DFT results

Formula & Symmetry & System & Theory & Remark & Result \\
\hline
Sr₂Ta₂O₇(010)/Si₃Ge(112) [diamond structure (110)] & - & - & r2SCAN+rVV10 with HSE06 band edges & - & valence band offset ΔE_v (positive if lower in Si₃Ge) -3.74 eV; conduction band offset ΔE_c (positive if lower in Si₃Ge) -0.213 eV \\
YSc₂Sb & #63 & - & r2SCAN & - & paramagnetic Curie–Weiss temperature 321 K \\
Sr₂Pd₄Ga₃Bi & #115 & - & r2SCAN & - & reflectivity for light of wavelength 450 nm 51 %; reflectivity for light of wavelength 550 nm 66 %; reflectivity for light of wavelength 633 nm 74 %; reflectivity for light of wavelength 650 nm 74 % \\
YAg₃Ni₄O₁₂ & #204 & - & r2SCAN+U & - & density ρ 6.96 g/cm3 \\
Na4TlI5 & Immm & - & r2SCAN & - & lowest zone-centre optic mode frequency (negative when imaginary) 26.12 cm⁻¹ \\
IrNi/ZrO₂ interface & - & - & r2SCAN with HSE06 band edges & a learned potential made the glass; doubtful & p-type Schottky barrier 3.25 eV \\
YZrIr & #189 & - & r2SCAN & - & plasma frequency 2.83 eV; rms electron group velocity at E_F 2.69 ×10⁵ m/s; resistivity–mean free path product (ρλ) 17.9 ×10⁻¹⁶ Ω m²; minimum unscreened plasma frequency 2.58 eV; Drude plasma energy (maximum over directions) 3.28 eV; resistivity × MFP along the best axis 13.9 ×10⁻¹⁶ Ω m² \\
InSbSe₃ & #36 & conduction electrons & HSE06 + SOC & - & S (600 K, doping 1e+18 cm⁻³) -446 uV/K; S (600 K, doping 1e+19 cm⁻³) -264 uV/K; S (600 K, doping 1e+20 cm⁻³) -116 uV/K \\
Hf3MoSe5Te3 & P3m1 & - & rVV10 & - & mean atomic volume 26.5 A^3/atom \\
C24H20BRb & I-42m & electrons & r2SCAN + SOC & - & S (600 K, doping 1e+18 cm⁻³) -717 uV/K; S (600 K, doping 1e+19 cm⁻³) -518 uV/K; S (600 K, doping 1e+20 cm⁻³) -320 uV/K; S (600 K, doping 1e+21 cm⁻³) -122 uV/K \\
CaMgIn & P-62m & - & r2SCAN & - & average net Bader charge per Ca atom 1.31 e; average net Bader charge per Mg atom 1.19 e; average net Bader charge per In atom -2.50 e \\
GeV4S8 & F-43m & (110) surface, ending in S over half a plane of S and V & r2SCAN & - & surface energy γ 0.60 J/m2 \\
Ti2PdGe2 & C2/m & - & r2SCAN & - & interband imaginary permittivity ε″ at 0.5 eV 68; interband imaginary permittivity ε″ at 0.75 eV 40; interband imaginary permittivity ε″ at 1 eV 38; interband imaginary permittivity ε″ at 1.25 eV 29; interband imaginary permittivity ε″ at 1.5 eV 23; interband imaginary permittivity ε″ at 2 eV 19 \\
Pm-3m FeNi3(111) on P6/mmm YGa2(0001) & - & - & r2SCAN+rVV10 & - & ideal work of separation (W_sep) 3.45 J/m2; d_min (film–substrate) 2.50 angstrom; work function difference (FeNi₃ minus YGa₂) 0.848 eV \\
In₆TeO₁₂ & #148 & temperature: 900, bands: hse06, carriers: electrons, doping: 19 & phonons at Γ and the response to a field (r2SCAN) & - & static dielectric constant used in AMSET 14.7; effective polar-mode energy E_po 56 meV \\
h-ZrRuP & #189 & - & r2SCAN & - & average self-force constant of Zr 174 N/m; average self-force constant of Ru 178 N/m; average self-force constant of P 187 N/m \\
InTaO₄(010)/AlGaN₂(010) [wurtzite (10-10)] & - & - & r2SCAN+rVV10 with HSE06 band edges & - & valence band offset ΔE_v (positive if lower in AlGaN₂) -1.66 eV; conduction band offset ΔE_c (positive if lower in AlGaN₂) -0.69 eV \\
GaSb/InAs₁₋ₓSbₓ (x = 0.0625) heterostructure on Al₀.₃₁₂₅Ga₀.₆₈₇₅Sb(110) & - & - & HSE06 + SOC & - & conduction band offset ΔE_c (positive if lower in GaSb) -0.892 eV; valence band offset ΔE_v (positive if lower in InAs₀.₉₃₇₅Sb₀.₀₆₂₅) 0.528 eV; calculated E_g(GaSb) 0.549 eV; calculated E_g(InAs₀.₉₃₇₅Sb₀.₀₆₂₅) 0.185 eV \\
Ba₂PtAuZn₆ & #225 & - & r2SCAN & - & average net Bader charge per Ba atom 1.19 e; average net Bader charge per Pt atom -1.42 e; average net Bader charge per Au atom -1.31 e; average net Bader charge per Zn atom 0.06 e \\
BaSrMnS₃ & #62 & - & r2SCAN+rVV10 & - & r.m.s. amplitude of vibration of manganese parallel to the a axis at 298 K 0.093 angstrom; Mn rms displacement from equilibrium along b, ⟨u_b²⟩^(1/2), at 298 K 0.095 angstrom; rms vibrational amplitude of manganese in the c direction at 298 K 0.097 angstrom; r.m.s. amplitude of vibration of sulfur parallel to the a axis at 298 K 0.097 angstrom; S rms displacement from equilibrium along b, ⟨u_b²⟩^(1/2), at 298 K 0.099 angstrom; rms vibrational amplitude of sulfur in the c direction at 298 K 0.099 angstrom \\
CdHg₂S₃ & #119 & neutral Hg_S center (next to 4 Hg), relative to the pure elements, supercell of 30 atoms & PBEsol & - & formation energy E_f 2.27 eV \\
PrPt & #62 & - & r2SCAN & - & average net Bader charge per Pr atom 1.54 e; average net Bader charge per Pt atom -1.54 e \\
Zn₂NF & #33 & - & r2SCAN & - & frequency of the strongest Raman-active phonon 90 cm⁻¹; area % of the strongest Raman peak 29; scattering efficiency of the strongest Raman line 140 ×10⁻⁹ per cm per sr; Raman efficiency (total) 470 ×10⁻⁹ per cm per sr; average high-frequency dielectric constant ε_∞ 3.38 \\
TiZn₃ & #194 & - & r2SCAN & - & electric field gradient V_zz at Ti 1.91 ×10²¹ V/m²; Ti-site field-gradient asymmetry parameter 0.00; Ti quadrupolar coupling constant C_Q (absolute value) 11.4 MHz; highest nuclear quadrupole resonance frequency of titanium 2.44 MHz; electric field gradient V_zz at Zn 4.10 ×10²¹ V/m²; Zn-site field-gradient asymmetry parameter 0.52 \\
Ba3BiP & P21/c & - & r2SCAN+rVV10 & - & electric field gradient V_zz at Bi -9.12 ×10²¹ V/m²; Bi-site field-gradient asymmetry parameter 0.71; Bi quadrupolar coupling constant C_Q (absolute value) 93.1 MHz; highest nuclear quadrupole resonance frequency of bismuth 14.9 MHz; electric field gradient V_zz at P 2.28 ×10²¹ V/m²; P-site field-gradient asymmetry parameter 0.64 \\
Cs₃NaPu₂Br₉ & #164 & - & r2SCAN+U & - & electric field gradient V_zz at Na -0.05 ×10²¹ V/m²; Na-site field-gradient asymmetry parameter 0.87; Na quadrupolar coupling constant C_Q (absolute value) 0.132 MHz; highest nuclear quadrupole resonance frequency of sodium 0.074 MHz \\
Pb3(B3O7)(NO3) & Pnma & on the r2SCAN structure & G0W0 and the Bethe-Salpeter equation, for the lowest exciton, which may be dark or indirect & - & calculated optical bandgap 3.15 eV \\
Y₃Zr₂Sn₂Sb & #129 & - & r2SCAN & the magnetic order is undecided & largest site-resolved magnetic moment 0.30 μ_B; magnetic polarization J 0.00 T; abs(P(E_F)) 0.00 %; E(lowest non-FM order) − E(FM) -3 meV per magnetic atom \\
ScMgZn₂ & #194 & - & r2SCAN & - & rigidity modulus 49.5 GPa; Young's modulus (Y) 121 GPa; Poisson's ratio (μ) 0.22; density ρ 4.60 g/cm3; incompressibility K 71.7 GPa; universal elastic anisotropy (A_U) 0.20 \\
LiFeO₂ & #227 & (100) surface & r2SCAN & - & workfunction 4.56 eV \\
C₁₂H₁₄N₂O₃ & #2 & - & r2SCAN+rVV10 & - & electron effective mass in a direction tilted 12 degrees from the a axis 5.8 mₑ; m_e* at 5° from the (010) plane normal 16 mₑ; effective electron mass at 12° to the ab-plane normal 26 mₑ \\
zinc-blende BeS & F-43m & - & HSE06+D3 & - & magnetization M 0.00 μ_B/atom \\